Calculated properties

1. Li3Fe3SbO8 (space group C2/m): r²SCAN+U volume of the unit cell (30 atoms) 311.7 Å³
2. HfZr2NbO8 (space group P-4m2): PBEsol cell volume (12 atoms) 129.9 Å³, volume per atom 10.82 Å³
3. rocksalt MgO: LDA volume of the conventional unit cell 72.10 Å³, number of formula units Z 4
4. MgTaIr2 (space group Fm-3m): PET-OMat-S (machine-learned potential) cell volume V (16 atoms) 252.6 Å³
5. HfWRuC (space group P-6m2): SevenNet-l3i5 (machine-learned potential) unit cell volume (Z = 2) 111.2 Å³
6. BaGa2Se2Te2 (space group Cccm): SCAN+rVV10 unit-cell volume 901.9 Å³, number of atoms in the cell 28, volume per atom 32.21 Å³
7. CdHfN2 (space group R-3m): WC volume of the unit cell (hexagonal axes, 12 atoms) 151.0 Å³
8. ScSi2 (space group Cmcm): r2SCAN unit-cell volume 201.9 Å³, number of formula units Z 4, volume per atom 16.82 Å³
9. SeO2 (space group Cmce): r2SCAN unit-cell volume (Z = 24) 1240 Å³, volume per atom 17.22 Å³
10. Li2MgIrSi (space group R3m): r2SCAN unit-cell volume (hexagonal axes, Z = 3) 210.8 Å³
11. Mg2SSe (space group P3m1): PBEsol cell volume (4 atoms) 97.05 Å³
12. RhPS (space group Pmn21): revTPSS cell volume V 92.62 Å³, number of atoms in the cell 6